We ran r²SCAN+rVV10 on Pbcn W2C(101) on Fm-3m Cu(111), fit 4 and found that its separation work is 3.65 J m⁻², its minimum atom–atom distance between film and substrate is 1.95 Å and its work function difference (film minus the substrate) is -0.653 eV.

We ran r²SCAN+rVV10 on orthorhombic hafnium monosilicide (110) deposited on cubic iron monosilicide (110) (remark: this method failed a lab check: work of separation) and found that its separation work is 3.49 J m⁻².

We ran r²SCAN+rVV10 on orthorhombic potassium niobate (010) deposited on cubic gallium arsenide (110) and found that its separation work is 0.906 J m⁻², its minimum atom–atom distance between film and substrate is 1.98 Å and its interfacial dipole is -1.08 eV.

We ran r²SCAN+rVV10 on hexagonal cadmium sulfide (10-10) deposited on tetragonal CdZnTe2 (100) [zincblende (110)] and found that its separation work is 0.31 J m⁻², its minimum atom–atom distance between film and substrate is 2.66 Å and its interfacial dipole is 0.34 eV.

When tetragonal silver indium sulfide (110) deposited on cubic antiperovskite Ca3PN (110) is calculated with r²SCAN+rVV10, the separation work is 1.20 J m⁻² and the minimum atom–atom distance between film and substrate is 2.10 Å.

When fcc copper (111) deposited on rhombohedral RbErS2 (0001) is calculated with r²SCAN+rVV10 (remark: this method failed a lab check: work of separation), the separation work is 0.37 J m⁻².

We ran r²SCAN+rVV10 on Fm-3m NdTe(100) on Im-3m Cr(100) and found that its separation work is 1.44 J m⁻², its minimum atom–atom distance between film and substrate is 2.67 Å and its work function difference (film minus the substrate) is -0.53 eV.

We ran r²SCAN+rVV10 on bcc sodium (100) deposited on cubic rhodium silicide (100) and found that its separation work is 1.28 J m⁻², its minimum atom–atom distance between film and substrate is 2.87 Å and its work function difference (film minus the substrate) is -1.90 eV.